First-principles data

- Cu2TiO4 (space group Fd-3m): r2SCAN+rVV10 (remark: another spin order may be lower) net magnetic moment 2.00 μB/formula unit